At the r²SCAN level, ScFeCo2Sb2 in Pmn21 shows a PDOS(EF) of scandium 3d orbitals per eV per atom of Sc of 0.17, a PDOS(EF) of iron 3d orbitals per eV per atom of Fe of 0.11, a PDOS(EF) of cobalt 3d orbitals per eV per atom of Co of 0.43, a PDOS(EF) of antimony 5s orbitals per eV per atom of Sb of 0.013 and a PDOS(EF) of antimony 5p orbitals per eV per atom of Sb of 0.17. According to r²SCAN, AlZn2PtY4 in R-3m has a PDOS(EF) of yttrium 4d orbitals per eV per atom of Y of 0.60, a PDOS(EF) of platinum 5d orbitals per eV per atom of Pt of 0.15, a PDOS(EF) of zinc 3d orbitals per eV per atom of Zn of 0.010 and a PDOS(EF) of aluminum 3p orbitals per eV per atom of Al of 0.32. According to r2SCAN+U+rVV10, BaAgCuCl5 in C2/c has a PDOS(EF) of silver 4d orbitals per eV per atom of Ag of 0.38, a PDOS(EF) of barium 5d orbitals per eV per atom of Ba of 0.015, a PDOS(EF) of copper 3d orbitals per eV per atom of Cu of 0.67 and a PDOS(EF) of chlorine 3p orbitals per eV per atom of Cl of 0.18. At the r²SCAN level, CoPd9Cu2 in P4/mmm shows a PDOS(EF) of cobalt 3d orbitals per eV per atom of Co of 0.61, a PDOS(EF) of palladium 4d orbitals per eV per atom of Pd of 0.97 and a PDOS(EF) of copper 3d orbitals per eV per atom of Cu of 0.16. According to r²SCAN, Pd4Ni3Fe2 in C2/m has a PDOS(EF) of iron 3d orbitals per eV per atom of Fe of 0.92, a PDOS(EF) of nickel 3d orbitals per eV per atom of Ni of 1.06 and a PDOS(EF) of palladium 4d orbitals per eV per atom of Pd of 0.44. At the r²SCAN level, Zr4InC2Bi in P-6m2 shows a PDOS(EF) of zirconium 4d orbitals per eV per atom of Zr of 0.37, a PDOS(EF) of indium 5s orbitals per eV per atom of In of 0.022, a PDOS(EF) of indium 5p orbitals per eV per atom of In of 0.089, a PDOS(EF) of carbon 2p orbitals per eV per atom of C of 0.037, a PDOS(EF) of bismuth 6s orbitals per eV per atom of Bi of 0.015 and a PDOS(EF) of bismuth 6p orbitals per eV per atom of Bi of 0.39. According to r²SCAN, GaCu4Sr2Si3 in P-4m2 has a PDOS(EF) of strontium 4d orbitals per eV per atom of Sr of 0.41, a PDOS(EF) of copper 3d orbitals per eV per atom of Cu of 0.14, a PDOS(EF) of gallium 4s orbitals per eV per atom of Ga of 0.080, a PDOS(EF) of gallium 4p orbitals per eV per atom of Ga of 0.40 and a PDOS(EF) of silicon 3p orbitals per eV per atom of Si of 0.51. At the r²SCAN level, RhTaB in Cmcm shows a PDOS(EF) of tantalum 5d orbitals per eV per atom of Ta of 0.52, a PDOS(EF) of rhodium 4d orbitals per eV per atom of Rh of 1.09 and a PDOS(EF) of boron 2p orbitals per eV per atom of B of 0.12. According to r²SCAN, Ti4PbS8 in R-3m has a PDOS(EF) of lead 6s orbitals per eV per atom of Pb of 0.013, a PDOS(EF) of lead 6p orbitals per eV per atom of Pb of 0.13, a PDOS(EF) of titanium 3d orbitals per eV per atom of Ti of 1.26 and a PDOS(EF) of sulfur 3p orbitals per eV per atom of S of 0.099. At the r²SCAN level, Ni4Ti2HfAs4 in Pm shows a PDOS(EF) of hafnium 5d orbitals per eV per atom of Hf of 0.19, a PDOS(EF) of titanium 3d orbitals per eV per atom of Ti of 0.41, a PDOS(EF) of nickel 3d orbitals per eV per atom of Ni of 0.16, a PDOS(EF) of arsenic 4s orbitals per eV per atom of As of 0.004 and a PDOS(EF) of arsenic 4p orbitals per eV per atom of As of 0.059. At the r2SCAN+rVV10 level, Hg2LiI in Cmcm shows a PDOS(EF) of mercury 5d orbitals per eV per atom of Hg of 0.003 and a PDOS(EF) of iodine 5p orbitals per eV per atom of I of 0.004. At the r²SCAN level, Co3Fe2Ca2C4 in Fmmm shows a PDOS(EF) of calcium 3d orbitals per eV per atom of Ca of 0.11, a PDOS(EF) of iron 3d orbitals per eV per atom of Fe of 0.30, a PDOS(EF) of cobalt 3d orbitals per eV per atom of Co of 0.18 and a PDOS(EF) of carbon 2p orbitals per eV per atom of C of 0.063. At the r²SCAN level, Pt2ThGe2 in P4/nmm shows a PDOS(EF) of thorium 6d orbitals per eV per atom of Th of 0.35, a PDOS(EF) of thorium 5f orbitals per eV per atom of Th of 0.22, a PDOS(EF) of platinum 5d orbitals per eV per atom of Pt of 0.23, a PDOS(EF) of germanium 4s orbitals per eV per atom of Ge of 0.056 and a PDOS(EF) of germanium 4p orbitals per eV per atom of Ge of 0.22. According to r2SCAN+rVV10, Na2In2As3 in C2/m has a PDOS(EF) of indium 5s orbitals per eV per atom of In of 0.058, a PDOS(EF) of indium 5p orbitals per eV per atom of In of 0.036, a PDOS(EF) of arsenic 4s orbitals per eV per atom of As of 0.010 and a PDOS(EF) of arsenic 4p orbitals per eV per atom of As of 0.21. According to r²SCAN, PdNi2Sb in Pmmn has a PDOS(EF) of nickel 3d orbitals per eV per atom of Ni of 0.77, a PDOS(EF) of palladium 4d orbitals per eV per atom of Pd of 0.33, a PDOS(EF) of antimony 5s orbitals per eV per atom of Sb of 0.078 and a PDOS(EF) of antimony 5p orbitals per eV per atom of Sb of 0.37. According to r²SCAN, GaMn6LaGe5 in Amm2 has a PDOS(EF) of lanthanum 5d orbitals per eV per atom of La of 0.40, a PDOS(EF) of lanthanum 4f orbitals per eV per atom of La of 0.056, a PDOS(EF) of manganese 3d orbitals per eV per atom of Mn of 0.43, a PDOS(EF) of gallium 4s orbitals per eV per atom of Ga of 0.040, a PDOS(EF) of gallium 4p orbitals per eV per atom of Ga of 0.14 and a PDOS(EF) of germanium 4s orbitals per eV per atom of Ge of 0.020.